According to r2SCAN, IrAu2O3 (space group #191) has a cell volume (Z = 2) of 179.5 Å³.

At the optB86b-vdW level, NbAu2 (space group P6/mmm) shows a conventional cell volume (Z = 1) of 51.57 Å³ and a volume per atom of 17.19 Å³.

At the r2SCAN level, TaAlBa2O6 (space group #123) shows a unit cell volume (Z = 1) of 128.7 Å³.

At the PBEsol level, CdTe shows a unit-cell volume (Z = 4) of 274.8 Å³ and a volume per atom of 34.35 Å³.

At the SevenNet-l3i5 (machine-learned potential) level, RuYPO (space group #129) shows a volume of the unit cell (Z = 2) of 128.4 Å³.

According to PBEsol, chalcopyrite SnMgAs2 (space group #122) has a cell volume (Z = 4) of 440.0 Å³.

At the r²SCAN+rVV10 level, K5SbH3I (space group #99) shows a volume of the conventional unit cell of 296.1 Å³ and a number of formula units Z of 1.

According to MS1, Li2CdSiS3Te (space group Cm) has a conventional cell volume (Z = 2) of 364.7 Å³ and a volume per atom of 22.79 Å³.